Calculated properties

formula  symmetry  functional  vib. free energy (50 K) [meV per atom]  vib. free energy (100 K) [meV per atom]  vib. free energy (200 K) [meV per atom]  vib. free energy (298 K) [meV per atom]  vib. free energy (600 K) [meV per atom]  vib. free energy (1000 K) [meV per atom]
ZnMn3Cr8S16  R3m, No. 160  DFT-r2SCAN  46  44  33  12  -92  -289
ordered PtCd0.5Zn0.5  P4/mmm, No. 123  DFT-r2SCAN  22  17  -8  -44  -199  -464
matlockite-type bismuth oxychloride  -  r²SCAN+rVV10  39  35  18  -10  -136  -362
ordered Cd0.25Zn0.75O  Pmn2_1, No. 31  DFT-r2SCAN  56  53  41  20  -81  -272
perovskite-type rubidium niobate  Amm2, No. 38  DFT-r2SCAN  60  58  48  30  -64  -245
Nb2PS10  P2_12_12, No. 18  r²SCAN+rVV10  51  48  35  14  -92  -289
ScZrV2O6  P1, No. 1  r²SCAN+U  68  67  60  47  -32  -191
yttrium scandate (YScO3)  P6_3cm, No. 185  DFT-r2SCAN  65  64  56  41  -41  -207
Bi2AlCrO6  R3, No. 146  r²SCAN+U  63  61  51  33  -57  -233
Bi4Ir6O19  I23, No. 197  DFT-r2SCAN  62  59  46  26  -73  -259
K2Ni3S4  Fddd, No. 70  DFT-r2SCAN  38  34  18  -9  -133  -357
LaPS  Pnma, No. 62  DFT-r2SCAN  35  32  16  -11  -135  -358
ordered Cd0.5Zn0.5SiAs2  I-4, No. 82  DFT-r2SCAN  37  34  16  -12  -138  -365
Ba5P9  Fdd2, No. 43  r²SCAN+rVV10  33  27  6  -27  -168  -414
ScRhTe  F-43m  DFT-r2SCAN  30  27  9  -20  -153  -388
ordered InAs0.5P0.5  I-42d, No. 122  r²SCAN+rVV10  32  27  6  -25  -164  -406